Computed values

| Compound | Symmetry | System | Method | Onset voltage of reduction relative to lithium [V] | Gravimetric lithium storage capacity in the initial reduction step [mAh/g] | Oxidative decomposition voltage relative to lithium metal [V] | Theoretical Li capacity of the first oxidation plateau [mAh/g] |
|---|---|---|---|---|---|---|---|
| LiBeH3 | P-1 | metal: Li | r²SCAN | 0.98 | 706 | 1.12 | 1412 |